1. NdCoB₅O₁₀ (space group #14): r²SCAN+U cell volume (68 atoms) 625.6 Å³, volume per atom 9.200 Å³